Computed values

## La₂Pd₃RhTi₄ [Amm2]
r2SCAN results
volume per atom: 20.6 Å3/atom